Simulation summary

r²SCAN+rVV10 gives Ba2GeAsN in P2_1/m, no. 11 a m*h,b of 0.54 m0, a hole effective mass perpendicular to the ab plane of 1.3 m0 and a mh* (∥ a) of 2.5 m0. HSE06 predicts that Gd on Zr's site in amorphous ZrO2 (remark: this method missed its lab check; a learned potential made the glass; only 2 of 6 sites gave a value) has a site-to-site standard deviation of the vertical transition level (-1 → 0) relative to the valence band maximum of 0.03 eV.